First-principles data

Task: estimate the DFT-PBEsol result for HfZr4Hg (space group P4/mmm) (on the lattice of HfZr4Zn).
Answer: theoretical VBM–CBM gap 0.0 eV

Q: What does DD-PBE0+SOC give for TiGa3AlO8 (space group Cm, no. 8) (P = 10 GPa)?
A: The theoretical direct band gap is 5.303 eV.

Q: What does DFT-r2SCAN give for ReGd3O7 (space group Cmcm, no. 63)?
A: The principal component of the electric field gradient at the rhenium site is -21.1 ×10²¹ V/m², the ηQ(Re) is 0.39, the Re NQCC (absolute value) is 992 MHz and the highest nuclear quadrupole resonance frequency of rhenium is 290 MHz.

Q: What does r2SCAN+rVV10 give for NiY4TeSe2 (space group P2/m, no. 10)?
A: The small-sphere absorption in water over the 400–700 nm range is 16 μm²/μm³ and the small-sphere absorption in water over the 700–1350 nm range is 13 μm²/μm³.

Task: estimate the r2SCAN+rVV10 result for SnIn2NiTe (space group P4/mmm, no. 123) (remark: metallic, and in good metals electrons carry most of the heat).
Answer: bulk modulus divided by modulus of rigidity 2.14, longitudinal sound velocity 3.86 km s⁻¹, transverse sound velocity 2.07 km s⁻¹, average elastic wave velocity vm 2.31 km s⁻¹, characteristic Debye temperature Θ 237 K and glass limit of κ_lat 0.53 W/mK

Q: What does vdW-DF3-opt1 give for GaZn2Pt (space group P4/mmm, no. 123)?
A: The electronic density of states near the Fermi level (within about 0.2 eV) is 0.237 states/eV per atom.

Task: estimate the Boltzmann equation in r2SCAN+rVV10 result for Zn2AuInSn2Te8 (space group P-4) (temperature: 300).
Answer: r2SCAN BTE lattice thermal conductivity at room temperature, averaged over x, y and z 0.94 W/mK, lattice thermal conductivity along the least conductive direction at room temperature (BTE, r2SCAN) 0.78 W/mK, ratio of largest to smallest principal lattice thermal conductivity at room temperature from the phonon Boltzmann equation at the r²SCAN level 1.30, average phonon broadening relative to mode frequency at room temperature from the BTE with the r2SCAN functional 2.15 % and relative coherence contribution to the lattice thermal conductivity at room temperature (BTE, r2SCAN) 8.79 %

Q: What does DFT-r2SCAN give for Mn2SiS4 olivine?
A: The formation enthalpy is -1.0 eV per atom.

Task: estimate the DFT-PBEsol result for CdZn4S2Te3 (space group R3m) (-0.8% biaxial strain in the (10-10) plane).
Answer: softest optical mode frequency at q = 0 (negative if unstable) 26.93 cm-1

Task: estimate the DFT-HSE06 result for W2InNaO8 (space group P2/c, no. 13).
Answer: net magnetization 0.0 Bohr magnetons per atom

Task: estimate the DFT-r2SCAN result for MnZnSe2 (space group P3m1, no. 156) (at a temperature of 300 K).
Answer: lattice thermal conductivity 11 W/mK, isotopically pure lattice thermal conductivity 11 W/mK, polycrystalline lattice thermal conductivity (100 nm grain size) 5.5 W/mK, thermal diffusivity α (lattice only) 6.4 mm²/s, isochoric volumetric heat capacity 1.65 MJ/(m³ K) and specific-heat-weighted anharmonic phonon linewidth in percent of frequency 1.2

Q: What does PET-OMat-S+D3(BJ) (machine-learned potential) give for AlBNAs (space group Amm2)?
A: The softest optical mode frequency at q = 0 (negative if unstable) is 197.0 cm-1.